[r2SCAN] TiNbVBi [#139], (100) biaxial strain, ε = -1%: lowest ω_opt(Γ) (< 0 if imaginary) = 75.02 cm-1
[SevenNet-0 (machine-learned potential)] BaHfSb2O8 [#164]: lowest ω_opt(Γ) (< 0 if imaginary) = -67.22 cm-1
[PBEsol] ZrF4 [#43]: lowest ω_opt(Γ) (< 0 if imaginary) = 75.65 cm-1, ε∞ (isotropic average) = 2.287, long-wavelength refractive index n∞ averaged over polarisation directions = 1.512 [experiment: ZrF4 (phase not stated): refractive index = 1.59 (monoclinic)]
[PBEsol] BeCdSn2As4 [#82]: lowest ω_opt(Γ) (< 0 if imaginary) = 57.28 cm-1
[PBEsol+SOC] SbRh3 [#221], (001) biaxial strain, ε = -2.4%: lowest ω_opt(Γ) (< 0 if imaginary) = 116.9 cm-1
[PBEsol] ordered In0.5Al0.5Sb [#160], ε_[11-20] = +0.8%, uniaxial: lowest ω_opt(Γ) (< 0 if imaginary) = 28.40 cm-1
[PBEsol0] Pb3SnO6 [#148], under an applied pressure of 1.5 GPa: lowest ω_opt(Γ) (< 0 if imaginary) = 64.34 cm-1
[MACE-MPA-0 (machine-learned potential)] MoRu [Pmma]: lowest ω_opt(Γ) (< 0 if imaginary) = 95.27 cm-1